crystal & space group & method & result \\
\hline
ScCuSi & Pnma, orthorhombic & PBEsol & conventional cell volume (12 atoms) 182.9 Å³ \\
Cu₂TiTe₃ & P2₁/m, monoclinic & rev-vdW-DF2 & conventional cell volume 288.1 Å³; number of formula units Z 2 \\
lithium tantalate (LiTaO₃) & P4/mbm, tetragonal & r2SCAN & conventional cell volume 113.5 Å³; number of formula units Z 2; volume per atom 11.35 Å³ \\
Al₅N₃PAs & C222, orthorhombic & PBEsol & conventional cell volume (40 atoms) 562.8 Å³ \\